Simulation summary

| Formula | Symmetry | Functional | Electronic specific heat coefficient [mJ/(mol K²)] |
|---|---|---|---|
| Al₄Ir₂Fe | I4/mmm, #139 | PBEsol+DMFT | 7.168 |
| AgPdC₂ | P6₃/mmc, #194 | PBEsol+DMFT | 4.880 |